Calculated properties

According to r2SCAN, RhIn (space group P2₁3) has a volume of the unit cell (Z = 4) of 136.4 Å³ and a volume per atom of 17.05 Å³.

According to r2SCAN, MnNi₂Zn (space group Fm3̄m) has a unit cell volume of 190.2 Å³ and a number of atoms in the cell of 16.

According to r2SCAN, LaPtSi2 (space group Immm) has a unit cell volume of 627.8 Å³ and a number of formula units Z of 8.

According to LAK, Nb has a unit cell volume of 38.61 Å³, a number of atoms in the cell of 2 and a volume per atom of 19.31 Å³.

According to r2SCAN, InAl₃NSb₃ (space group R3m) has a volume of the unit cell (hexagonal axes) of 617.8 Å³ and a number of formula units Z of 3.

According to SevenNet-l3i5 (machine-learned potential), SrAg5Zn (space group I-4m2) has a cell volume V of 287.4 Å³, a number of formula units Z of 2 and a volume per atom of 20.53 Å³.

According to MACE-MPA-0 (machine-learned potential), TaNb₃O₈ (space group Cmmm) has a cell volume V (24 atoms) of 292.8 Å³.

At the PET-OMat-S (machine-learned potential) level, Cd₄ZnS₂Te₃ (space group R3m) shows a volume of the unit cell (hexagonal axes) of 921.4 Å³ and a number of atoms in the cell of 30.

At the SevenNet-l3i5 (machine-learned potential) level, Ce₂TiO₆ (space group P3̄m1) shows a volume of the unit cell (9 atoms) of 110.0 Å³.

According to r2SCAN, Ba₂Y₂O₅ (space group C2/m) has a volume of the unit cell (18 atoms) of 312.7 Å³.

At the MACE-MPA-0 (machine-learned potential) level, Pb₄O₂TeSe (space group Amm2) shows a unit cell volume (Z = 2) of 429.8 Å³.

According to PBEsol, KBaB₅O₉ (space group P2₁/c) has a unit cell volume (Z = 4) of 794.9 Å³.

According to MACE-MPA-0 (machine-learned potential), Cd6SeTe5 (space group P3m1) has a unit cell volume of 429.0 Å³, a number of formula units Z of 1 and a volume per atom of 35.75 Å³.

According to HSE06, IrCuAl₂ (space group Fm3̄m) has a unit cell volume of 214.0 Å³, a number of atoms in the cell of 16 and a volume per atom of 13.37 Å³.

According to r2SCAN, Cu₂HgGeS₂Se₂ (space group Fmm2) has a volume of the unit cell of 688.5 Å³, a number of formula units Z of 4 and a volume per atom of 21.52 Å³.

At the HSE06 level, Sc5Co4Pb (space group P4/mmm) (remark: doubtful: it relaxed to a cell whose proportions differ from the given one's by over 8%) shows a cell volume V of 180.6 Å³ and a number of atoms in the cell of 10.

At the PBE+U level, YRe₂FeO₈ (space group P2/c) shows a cell volume of 294.5 Å³ and a number of formula units Z of 2.

At the r2SCAN level, VCuSi (space group Pmma) shows a unit-cell volume (Z = 4) of 151.4 Å³.

According to EAM (force field), AgCuAl₂ (space group P4mm) has a volume of the unit cell of 62.54 Å³ and a number of formula units Z of 1.

According to SevenNet-0 (machine-learned potential), CoAu₆Si (space group P4/mmm) (remark: doubtful: it relaxed to a cell whose proportions differ from the given one's by over 8%) has a unit-cell volume (8 atoms) of 138.7 Å³.

According to HSE06, C14 GdRu₂ has a unit-cell volume (Z = 4) of 214.2 Å³.

According to r2SCAN, CsBi₂F₇ (space group Cmmm) has a unit cell volume (Z = 2) of 392.9 Å³.

At the PBEsol level, SrCa3Zn2N4 (space group Amm2) shows a cell volume V of 330.2 Å³ and a number of formula units Z of 2.

At the PBEsol level, PdNiSi₂ (space group Pmn2₁) shows a unit cell volume of 106.0 Å³, a number of atoms in the cell of 8 and a volume per atom of 13.26 Å³.